In1 Rb5 S4 in P21/m
functional: r2SCAN+rVV10
energy above hull: 18 meV/atom
cohesive energy: 3.15 eV/atom
density: 3.34 g/cm³

Ag4 Nb1 O12 Ta3 in Im-3m
functional: SevenNet-l3i5 (machine-learned potential)
elastic Debye temperature: 449.6 K